Calculated properties

According to r2SCAN, In2Pd8Y (C2/m, no. 12) has a worst-axis ρ0λ of 19.1 ×10⁻¹⁶ Ω m².

According to HSE06, FeNa2GeS4 (I-4, no. 82) has a theoretical Eg^dir of 2.84 eV.

At the r²SCAN+rVV10 level, AlCdCuTe3 (Cm, no. 8) shows an electron DOS effective mass of 0.13 m0, a Nc at 300 K of 1.2e+18 cm⁻³, an energy separation between the two lowest conduction bands of 0.90 eV, a hole eff. mass of 0.45 m0, a density-of-states mass md* for holes of 1.2 m0 and an effective DOS Nv (T = 300 K) of 3.3e+19 cm⁻³.

At the HSE06+D3 level, P (R-3m, no. 166) shows a theoretical bandgap of 3.72 eV. When P (black phosphorus) is measured, the band gap is 0.3 eV (multilayer).